Calculated properties

Task: estimate the r²SCAN result for Ti<sub>2</sub>Nb<sub>2</sub>C<sub>3</sub>S (space group P6<sub>3</sub>/mmc).
Answer: D<sub>calc</sub> 6.14 g cm⁻³, E<sub>hull</sub> (compound itself excluded from the hull) -7 meV per atom, E<sub>coh</sub> 7.04 eV per atom and total density of states (TDOS) at E<sub>F</sub> 0.30 per eV per atom

Q: What does r2SCAN+rVV10 give for KSr3H3I4 (space group Pmm2)?
A: The D<sub>calc</sub> is 4.26 g cm⁻³, the E<sub>hull</sub> (compound itself excluded from the hull) is 66 meV per atom and the E<sub>coh</sub> is 3.16 eV per atom.

Task: estimate the r2SCAN+rVV10 result for CsNiO<sub>2</sub> (space group Ima2).
Answer: D<sub>calc</sub> 5.36 g cm⁻³ and E<sub>coh</sub> 4.13 eV per atom

Q: What does r²SCAN give for CoPd<sub>2</sub>Se<sub>4</sub> (space group C2/m)?
A: The D<sub>calc</sub> is 7.61 g cm⁻³, the E<sub>hull</sub> (compound itself excluded from the hull) is 95 meV per atom, the E<sub>coh</sub> is 3.56 eV per atom and the total density of states (TDOS) at E<sub>F</sub> is 0.43 per eV per atom.

Task: estimate the GGA-PBE result for Rb<sub>2</sub>Li<sub>3</sub>AlS<sub>4</sub> (space group C222).
Answer: D<sub>calc</sub> 2.53 g cm⁻³, E<sub>hull</sub> (compound itself excluded from the hull) -38 meV per atom and E<sub>coh</sub> 3.56 eV per atom

Q: What does GGA-PBE give for Sr2PtBi (space group Cmcm)?
A: The D<sub>calc</sub> is 7.37 g cm⁻³, the E<sub>hull</sub> (compound itself excluded from the hull) is 161 meV per atom, the E<sub>coh</sub> is 3.54 eV per atom and the total density of states (TDOS) at E<sub>F</sub> is 0.54 per eV per atom.

Q: What does r²SCAN give for Hf<sub>5</sub>CuGe<sub>3</sub> (space group P6<sub>3</sub>/mcm)?
A: The D<sub>calc</sub> is 12.07 g cm⁻³, the E<sub>hull</sub> (compound itself excluded from the hull) is 69 meV per atom, the E<sub>coh</sub> is 5.86 eV per atom and the total density of states (TDOS) at E<sub>F</sub> is 0.60 per eV per atom.

Q: What does r²SCAN give for MnRu<sub>2</sub>P (space group Fm-3m)?
A: The D<sub>calc</sub> is 9.47 g cm⁻³, the E<sub>coh</sub> is 5.14 eV per atom and the total density of states (TDOS) at E<sub>F</sub> is 0.587 per eV per atom.

Task: estimate the r²SCAN result for Li<sub>3</sub>BiZn<sub>2</sub>O<sub>6</sub> (space group C2/m).
Answer: D<sub>calc</sub> 6.29 g cm⁻³, E<sub>hull</sub> (compound itself excluded from the hull) 18 meV per atom and E<sub>coh</sub> 3.89 eV per atom

Q: What does r2SCAN+rVV10 give for Rb2SiAs2 (space group Ibam)?
A: The D<sub>calc</sub> is 3.66 g cm⁻³, the E<sub>hull</sub> (compound itself excluded from the hull) is -94 meV per atom and the E<sub>coh</sub> is 3.10 eV per atom.

Task: estimate the r²SCAN result for delafossite-type CuTaN<sub>2</sub>.
Answer: D<sub>calc</sub> 9.15 g cm⁻³, E<sub>hull</sub> (compound itself excluded from the hull) 149 meV per atom and E<sub>coh</sub> 6.06 eV per atom

Q: What does r²SCAN give for UPt2B (space group P6222)?
A: The D<sub>calc</sub> is 15.60 g cm⁻³, the E<sub>hull</sub> (compound itself excluded from the hull) is 47 meV per atom, the E<sub>coh</sub> is 6.50 eV per atom and the total density of states (TDOS) at E<sub>F</sub> is 0.38 per eV per atom.

Q: What does GGA-PBEsol give for Ga2InP3 (space group P3m1)?
A: The D<sub>calc</sub> is 4.404 g cm⁻³, the average nearest-neighbor distance ⟨d<sub>NN</sub>⟩ is 2.380 Å, the lattice constant a is 3.946 Å, the c lattice constant is 9.708 Å and the average of the 4 shortest interatomic distances from the In site is 2.494 Å.

Experiment gives SnSO4 (Pnma) a density of 4.15 g/cm³ (experimental, not X-ray).
Q: What does r²SCAN give for SnSO<sub>4</sub> (space group Pnma)?
A: The D<sub>calc</sub> is 3.99 g cm⁻³, the E<sub>hull</sub> (compound itself excluded from the hull) is 45 meV per atom and the E<sub>coh</sub> is 4.39 eV per atom.

Measurements on Sc2S3 (Fddd) find a cohesive energy of 5.71 eV per atom (heats of formation). Measurements on Sc2S3 (orthorhombic, Fddd) find a density of 2.91 g/cm³ (298 K).
Q: What does r2SCAN+rVV10 give for Sc<sub>2</sub>S<sub>3</sub> (space group Immm)?
A: The D<sub>calc</sub> is 2.91 g cm⁻³, the E<sub>hull</sub> (compound itself excluded from the hull) is 17 meV per atom and the E<sub>coh</sub> is 5.73 eV per atom.

In the lab, LiVO3 (C2/c) shows a density of 3.0005 g/cm³ (monoclinic).
Task: estimate the r2SCAN+rVV10 result for LiVO<sub>3</sub> (space group C2/c).
Answer: D<sub>calc</sub> 3.53 g cm⁻³ and E<sub>coh</sub> 5.53 eV per atom

Q: What does r²SCAN give for La<sub>2</sub>IrSi (space group Pmn2<sub>1</sub>)?
A: The D<sub>calc</sub> is 8.18 g cm⁻³, the E<sub>coh</sub> is 5.72 eV per atom and the total density of states (TDOS) at E<sub>F</sub> is 1.16 per eV per atom.

Q: What does r²SCAN give for Na<sub>2</sub>Sr(CO<sub>3</sub>)<sub>2</sub> (space group R3)?
A: The D<sub>calc</sub> is 3.02 g cm⁻³, the E<sub>hull</sub> (compound itself excluded from the hull) is 52 meV per atom and the E<sub>coh</sub> is 5.39 eV per atom.

Q: What does r²SCAN give for CaZn<sub>2</sub> (space group Imma)?
A: The D<sub>calc</sub> is 4.59 g cm⁻³, the E<sub>coh</sub> is 1.99 eV per atom and the total density of states (TDOS) at E<sub>F</sub> is 0.46 per eV per atom.

Task: estimate the r²SCAN result for Zr<sub>4</sub>PdZn (space group Cmmm).
Answer: D<sub>calc</sub> 7.33 g cm⁻³, E<sub>hull</sub> (compound itself excluded from the hull) 17 meV per atom, E<sub>coh</sub> 5.06 eV per atom and total density of states (TDOS) at E<sub>F</sub> 0.49 per eV per atom

Experiment gives Bi2TeSe2 (R-3m) a density of 7.94 g/cm³ (skippenite, calculated from X-ray cell).
Task: estimate the r2SCAN+D3 result for skippenite (Bi2TeSe2) (space group R-3m).
Answer: D<sub>calc</sub> 7.55 g cm⁻³ and E<sub>hull</sub> (compound itself excluded from the hull) 41 meV per atom

In the lab, Li2Te (Fm-3m) shows a cohesive energy of 2.97 eV per atom (heats of formation). In the lab, Li2Te (fluorite, Fm-3m) shows a density of 3.39 g/cm³ (X-ray).
Q: What does r²SCAN give for Li<sub>2</sub>Te (space group Fd-3m)?
A: The D<sub>calc</sub> is 3.07 g cm⁻³, the E<sub>hull</sub> (compound itself excluded from the hull) is 306 meV per atom and the E<sub>coh</sub> is 2.70 eV per atom.

In experiments on LiFeO2 (cubic, Fm-3m), the density is 4.368 g/cm³ (single crystal).
Q: What does GGA-PBE give for LiFeO<sub>2</sub> (space group P-4m2)?
A: The D<sub>calc</sub> is 3.59 g cm⁻³, the E<sub>hull</sub> (compound itself excluded from the hull) is 13 meV per atom and the E<sub>coh</sub> is 4.84 eV per atom.

Q: What does GGA-PBE give for TbBeSi<sub>2</sub> (space group Cmcm)?
A: The D<sub>calc</sub> is 5.65 g cm⁻³, the E<sub>hull</sub> (compound itself excluded from the hull) is 80 meV per atom and the total density of states (TDOS) at E<sub>F</sub> is 0.35 per eV per atom.

Task: estimate the r²SCAN result for Pt<sub>5</sub>Ga<sub>3</sub> (space group Cmmm).
Answer: D<sub>calc</sub> 16.53 g cm⁻³, E<sub>hull</sub> (compound itself excluded from the hull) 23 meV per atom, E<sub>coh</sub> 5.20 eV per atom and total density of states (TDOS) at E<sub>F</sub> 0.32 per eV per atom

Q: What does r2SCAN+U give for KMnF<sub>4</sub> (space group C2/c)?
A: The D<sub>calc</sub> is 3.29 g cm⁻³.

When AgBiTe2 (phase not stated) is measured, the density is 8.14 g/cm³ (X-ray density).
Task: estimate the r2SCAN+rVV10 result for AgBiTe<sub>2</sub> (space group R3m).
Answer: D<sub>calc</sub> 7.71 g cm⁻³ and E<sub>coh</sub> 2.85 eV per atom

Task: estimate the GGA-PBEsol result for LiIr2Sn (space group Fm-3m).
Answer: D<sub>calc</sub> 14.63 g cm⁻³ and total density of states (TDOS) at E<sub>F</sub> 0.25 per eV per atom

Task: estimate the r²SCAN result for LiHf<sub>2</sub>N<sub>3</sub> (space group Immm).
Answer: D<sub>calc</sub> 9.93 g cm⁻³, E<sub>hull</sub> (compound itself excluded from the hull) -103 meV per atom and E<sub>coh</sub> 6.56 eV per atom

Task: estimate the r²SCAN result for Ac<sub>2</sub>Pt (space group Pnma).
Answer: D<sub>calc</sub> 10.10 g cm⁻³, E<sub>hull</sub> (compound itself excluded from the hull) 65 meV per atom, E<sub>coh</sub> 5.08 eV per atom and total density of states (TDOS) at E<sub>F</sub> 0.97 per eV per atom

Q: What does r2SCAN+rVV10 give for CsGeBrCl<sub>2</sub> (space group Cm)?
A: The D<sub>calc</sub> is 3.69 g cm⁻³, the E<sub>hull</sub> (compound itself excluded from the hull) is 2 meV per atom and the E<sub>coh</sub> is 3.27 eV per atom.

Task: estimate the GGA-PBE result for Er<sub>2</sub>Ir<sub>5</sub>B<sub>4</sub> (space group Fmmm).
Answer: D<sub>calc</sub> 14.66 g cm⁻³, E<sub>hull</sub> (compound itself excluded from the hull) -29 meV per atom and total density of states (TDOS) at E<sub>F</sub> 0.31 per eV per atom